When the (110) surface plane of orthorhombic GdCu3Al2 in No. 65 is calculated with the study of adsorption in BEEF-vdW (on RPBE's structures), the BEEF-vdW error estimate for E_ads(H) is 0.11 eV, the σ(E_ads) of CO from the BEEF-vdW ensemble is 0.46 eV and the BEEF-vdW error estimate for the adsorption energy of H relative to that of CO is 0.39 eV.